Computed values

MnAu3NaTe4 (P-43m), in the unit cell of NaAu3TiTe4 by r2SCAN+SOC (remark: doubtful) => density of states N(E) averaged over approximately E_F ± 0.2 eV 0.470 states/eV per atom
V(PO4)F (C2/c) by r2SCAN+U and HSE06 => highest polar LO phonon frequency 1200 cm^-1